Within r2SCAN meta-GGA, SrIn2Al2 (I4/mmm) is found to have a spectral reflectance R(λ) at 450 nm of 63 %, a spectral reflectance R(λ) at 550 nm of 60 %, a spectral reflectance R(λ) at 633 nm of 60 % and a spectral reflectance R(λ) at 650 nm of 61 %.
Within r2SCAN meta-GGA, orthorhombic CuCoZrS₄ (Imma, No. 74) is found to have a Cu–S nearest-neighbor distance of 2.26 Å, a Co–S nearest-neighbor distance of 2.34 Å and a Zr–S nearest-neighbor distance of 2.53 Å.